formula & space group & functional & remark & result \\
\hline
TlLiKAs & No. 160 & mBEEF & - & volume of the unit cell (hexagonal axes, 12 atoms) 338.8 Å³ \\
Bi₃CoMn₂S₆ & No. 12 & PET-OMat-S (machine-learned potential) & - & unit cell volume (24 atoms) 496.8 Å³ \\
β-FeSe & P4/nmm & rVV10 & not the ground state; doubtful & unit cell volume 75.22 Å³; number of formula units Z 2 \\
rock-salt calcium selenide & - & revPBE+D3 & - & unit cell volume (Z = 4) 200.0 Å³ \\
chromium & No. 229 & r²SCAN & - & conventional cell volume 22.42 Å³; number of atoms in the cell 2; volume per atom 11.21 Å³ \\
Sn₄Pt₄YLa & No. 99 & GGA-PBEsol & - & volume of the unit cell (Z = 1) 218.6 Å³ \\
NiCuPd₈Fe & No. 8 & r²SCAN & - & unit-cell volume 311.3 Å³; number of formula units Z 2 \\
skippenite (Bi₂Se₂Te) & - & rev-vdW-DF2 & - & unit cell volume (hexagonal axes, Z = 3) 461.8 Å³ \\